Computed values

barium zinc gallium germanide (BaZn2GaGe) (I4mm)
functional: r2SCAN
stiffness matrix element C11: 102 GPa
stiffness matrix element C12: 28.5 GPa
stiffness matrix element C13: 40.5 GPa
stiffness matrix element C33: 88.2 GPa
stiffness matrix element C44: 52.1 GPa
stiffness matrix element C66: 36.3 GPa

Ba3Ir4Sn4 intermetallic (I-43m)
functional: r2SCAN
mean Bader charge on barium atoms: 1.22 e
mean Bader charge on iridium atoms: -1.06 e
mean Bader charge on tin atoms: 0.14 e

NiAuSn (F-43m)
functional: r2SCAN
calculated energy gap: 0.00 eV

NbIr(110) contact on zinc diselenide (100)
functional: r2SCAN+rVV10 with HSE06 band edges
remark: this method failed a lab check: a barrier's change between two metals on one substrate
barrier height ΦBn: 1.43 eV
barrier height ΦBp: 0.226 eV

francium silver bromide (Fr2AgBr4) (I4/mmm)
functional: r2SCAN+rVV10
average volume per atom: 37.3 Å3/atom

Cu2SiSe3 (Cc)
functional: HSE06
magnetic moment per atom: 0.00 μB/atom

wurtz-kesterite Li2ZnSnSe4, N on the Se site (NSe), Wyck. 2a, frac. coords. 0.12 0.18 0.5
functional: HSE06
remark: further charges may be stable
(0/−) level relative to the valence band maximum: 0.71 eV
(0/−) level's depth below the conduction band minimum: 1.86 eV

indium cadmium bismuth chloride (InCdBiCl6) (P312)
functional: PET-OMAD-S (machine-learned potential)
elastic stiffness c44: 6.36 GPa
νH: 0.367
longitudinal wave speed cL in a polycrystal: 2.502 km s⁻¹
aggregate shear-wave velocity VS: 1.147 km s⁻¹
Debye temperature derived from elastic moduli: 122.6 K

SrCa2GaO (P4/mmm)
functional: r2SCAN
Ga 4s orbital occupancy per atom: 1.6
band center ε_4s − EF of occupied Ga states: -5.52 eV
Ga 4p orbital occupancy per atom: 3.5
band center ε_4p − EF of occupied Ga states: -0.83 eV
O 2p orbital occupancy per atom: 5.4
band center ε_2p − EF of occupied O states: -4.54 eV

amorphous ZrSiO4, W on Zr's site, mean over sites
functional: HSE06
remark: this method missed its lab check; a learned potential made the glass
vertical transition level (+2 → +1) relative to the valence band maximum: 3.99 eV
vertical charge transition level below the CBM, charge +2 to +1: 1.57 eV
vertical transition level (+1 → +2) relative to the valence band maximum: 1.43 eV
vertical charge transition level below the CBM, charge +1 to +2: 4.14 eV
vertical transition level (+1 → 0) relative to the valence band maximum: 5.09 eV
vertical charge transition level below the CBM, charge +1 to 0: 0.47 eV

ordered W0.25Mo0.75B (Amm2)
functional: r2SCAN
ε″ (interband, 0.5 eV): 41
ε″ (interband, 0.75 eV): 38
ε″ (interband, 1 eV): 39
ε″ (interband, 1.25 eV): 29
ε″ (interband, 1.5 eV): 41
ε″ (interband, 2 eV): 19

YHfZr7Al3 intermetallic (Cmmm)
functional: r2SCAN
shear modulus μ: 52 GPa
elastic modulus (E): 131 GPa

titanium zinc nitride (Ti3Zn3N) (Fd-3m), (100)-oriented surface
functional: r2SCAN
surface energy per unit area: 2.15 J m⁻²

CaCu2SiS4 (I-42m)
functional: r2SCAN
E_hull: 42 meV/atom
cohesive energy: 4.30 eV/atom
volumetric mass density: 3.43 g/cm^3

NbMn2S6 (C2/m)
functional: HSE06
calculated energy gap: 0.00 eV

potassium thallium iridium chloride (KTl2IrCl8) (P2/m)
functional: r2SCAN+rVV10
formation enthalpy: -1.11 eV/atom

WFe2Ni intermetallic (P4/mmm)
functional: r2SCAN
formation enthalpy: 0.19 eV/atom

SrAs2O6 (P-31m), temp. 300 K
functional: r2SCAN
median heat-carrier speed in the most thermally conductive direction: 2.8 km s⁻¹
median relaxation time of heat-carrying phonons along the highest-κ direction: 9.3 ps

Ti3Se5 (P-1)
functional: r2SCAN
density of states at the Fermi level: 0.46 per eV per atom

PtSeTe (P21/m), neutral Se-on-Pt antisite, 24-atom cell, from the pure elements
functional: PET-MAD-S 1.6 (machine-learned potential)
remark: doubtful: it relaxed to a cell whose proportions differ from the given one's by over 8%
defect formation energy: 2.05 eV

Mg5Zn2Ga5 intermetallic (C2/m)
functional: r2SCAN
reflectance trough wavelength: 700 nm
reflectivity at the dip: 74 %

VAgAu4 intermetallic (Pmmm)
functional: r2SCAN
formation enthalpy: -0.09 eV/atom

holmium technetium oxide (Ho5Tc2O12) (C2/m)
functional: r2SCAN
electron effective mass: 20.00 m0

Ba2TeF2 (I4/mmm), temp. 300 K
functional: r2SCAN+rVV10
intragranular κ_lat along the a axis (grain size 100 nm): 3.5 W/m-K
phonon thermal conductivity in the b direction inside one 100 nm grain: 3.5 W/m-K
lattice thermal conductivity along the c axis within a single 100 nm grain: 1.7 W/m-K

barium copper oxide (BaCu2O2) (I4_1/amd), (100)-oriented surface
functional: r2SCAN+U
surface energy per unit area: 0.62 J m⁻²

cesium plutonium gold antimonide (CsPuAu2Sb2) (P-3m1)
functional: r2SCAN+rVV10
modulus of the antimony nuclear quadrupole coupling e²Qq/h: 338 MHz
Sb NQR frequency ν_NQR (highest line): 101 MHz

InBi (P63mc)
functional: r2SCAN+rVV10
plasma energy ħω_p: 0.43 eV
root-mean-square Fermi velocity: 3.51 ×10⁵ m/s
smallest intraband plasma frequency: 0.22 eV
maximum plasma frequency: 0.50 eV
ρ0λ along the best axis: 891 ×10⁻¹⁶ Ω m²

strontium zirconium oxide (Sr6ZrO8) (Fm-3m), H interstitial (H_i)
functional: r2SCAN with HSE06 band edges
(+/−) level relative to the valence band maximum: 3.70 eV
(+/−) level's depth below the conduction band minimum: 1.60 eV

bixbyite In2O3, defect pair of Si on the In site and Ti on the In site (SiIn–TiIn)
functional: HSE06
remark: shallow levels aren't counted
maximum stable defect charge q: 3 e
most negative stable charge state: 2 e

cesium nickel palladium fluoride (Cs2Ni3PdF12) (R-3m)
functional: HSE06
calculated smallest valence-to-conduction band separation at the same k-point: 1.83 eV

GeSiS3 (P2_1/c), sheet, 2 monolayers
functional: rVV10
cleaving energy: 0.38 J m⁻²

rubidium manganese scandium sulfide (Rb3MnSc3S8) (R-3m)
functional: r2SCAN+rVV10
mean Bader basin volume V_Bader of Rb: 26.4 Å^3
mean Bader basin volume V_Bader of Mn: 9.7 Å^3
mean Bader basin volume V_Bader of Sc: 10.1 Å^3
mean Bader basin volume V_Bader of S: 29.6 Å^3